{"compound": "GdLuCo₂Si₂", "space_group": "Imma, #74", "method": "r²SCAN", "unit cell volume [Å³]": 405.5, "number of atoms in the cell": 24, "volume per atom [Å³]": 16.90}